Simulation summary

At the r²SCAN level, Si2ZrGeO8 in I-42m, No. 121 shows a unit-cell volume of 240.9 Å³ and a number of formula units Z of 2.

According to PBEsol, CuSeO4 in Cmcm, No. 63 has a unit-cell volume (Z = 4) of 286.4 Å³.

According to PET-OMat-S (machine-learned potential), SrZn2GaGe in Fmm2, No. 42 has a unit-cell volume (Z = 4) of 415.8 Å³.

At the PBE level, KBiTe2 in R-3m shows a unit-cell volume (hexagonal axes, 12 atoms) of 456.5 Å³.

At the r²SCAN level, Ti6MnGa2 in P-62m, No. 189 shows a unit-cell volume (9 atoms) of 145.7 Å³ and a volume per atom of 16.19 Å³.

At the r²SCAN+rVV10 level, MnSn2Te4 in R-3m, No. 166 shows a unit-cell volume (hexagonal axes) of 626.2 Å³, a number of atoms in the cell of 21 and a volume per atom of 29.82 Å³.

At the r²SCAN+rVV10 level, TaNbZn6 in P4/mmm shows a unit-cell volume (8 atoms) of 116.8 Å³.

According to SevenNet-0 (machine-learned potential), InLiMn2O4 in Pmm2, No. 25 has a unit-cell volume of 90.29 Å³ and a number of atoms in the cell of 8.